Computed values

Crystal & Symmetry & System & Functional & Remark & Result \\
\hline
monoclinic Cl$_{6}$In$_{2}$NaTl$_{3}$ & C2/m, monoclinic & - & r2SCAN+rVV10 shifted to the HSE06 gap & - & computed energy difference ΔE (absorption onset minus band gap) 0.04 eV; threshold energy for direct absorption of 10 per micrometer 2.89 eV; direct-transition absorption coefficient α(589 nm) 0.00 per μm; photovoltaic efficiency limit of a 0.5 μm film from direct optical transitions 14.6 % \\
cubic BaFeO$_{3}$ & Pm$\bar{3}$m, cubic & +2.4% biaxial strain parallel to (111), zero out-of-plane strain & HSE06 & without LO-TO splitting & maximum zone-center phonon frequency (no LO-TO splitting) 425 cm^-1 \\
rhombohedral As$_{2}$Se$_{4}$Sn & R$\bar{3}$m, rhombohedral & - & r2SCAN+rVV10 & - & electron band mass 0.19 m_e \\
SrPd2Al & Pmmn & - & r2SCAN & - & compression modulus 60 GPa \\